- Y$_{4}$GaC$_{2}$S in P$\bar{6}$m2: r2SCAN average imaginary part of the interband relative permittivity (800–2500 nm) 12
- C$_{10}$H$_{18}$O$_{3}$ in P$\bar{1}$: r2SCAN+rVV10 atomic volume 8 Å^3/atom
- GaN, $\mathrm{F_{N}}$-$\mathrm{Sc_{Ga}}$ complex: r2SCAN trap level E$_{t}$ − E$_{v}$ (2+/0) 1.98 eV
- GdSc$_{3}$(BO$_{3}$)$_{4}$ in P$\bar{1}$: r2SCAN formation energy -3.3 eV per atom